DFT results

## O1 Sc2 (P63mc)
PBEsol results
volume of the conventional unit cell (Z = 2): 90.98 Å³
volume per atom: 15.16 Å³

## Cr2 Na1 S4 (P2/m)
PBEsol results
volume of the conventional unit cell: 134.5 Å³
number of formula units Z: 1